{"formula": "Al1 Au1 F6", "sg": "No. 148", "xc": "DFT (PBEsol)", "atomic volume [Å3/atom]": 12}
{"formula": "zirconium ditelluride", "sg": "No. 164", "xc": "vdW-DF-cx", "atomic volume [Å3/atom]": 29}
{"formula": "Mn1 Ru1 Si1 V1", "sg": "No. 216", "xc": "DFT (r2SCAN)", "atomic volume [Å3/atom]": 12}
{"formula": "Pd3 Pt5", "sg": "No. 166", "xc": "DFT (r2SCAN)", "atomic volume [Å3/atom]": 15}